First-principles data

r2SCAN+rVV10 gives Rb2SrCdBr6 [P21/c] an average volume per atom of 34.5 Å^3/atom.
PBEsol predicts that As2LiPdSr2 [P-6m2, no. 187] (+1% strain applied along the [010] axis) has an average volume per atom of 23.1 Å^3/atom.
r2SCAN gives BFe4Y [P6/mmm, no. 191] an average volume per atom of 13.1 Å^3/atom.
r2SCAN predicts that SrPd3Al2 [P6/mmm] has an average volume per atom of 18.5 Å^3/atom.